Computed values

trigonal Mg2CaP2 (P-3m1, No. 164); G0W0 from r2SCAN, with spin-orbit coupling where it matters, averaged at 300 K, over all directions; direction-averaged hole mass from G0W0: 0.526 mₑ